Simulation summary

When Gd2Si2O7 (001) (P-1, no. 2) (terminated by O over 2 O) is calculated with r2SCAN, the γ_avg is 0.84 J/m², the energy of occupied surface states above the valence band maximum is 0.45 eV, the unoccupied surface-state depth (Ec − Ess) is 0.23 eV and the directionally averaged mean tensile surface stress f is 2.2 N/m.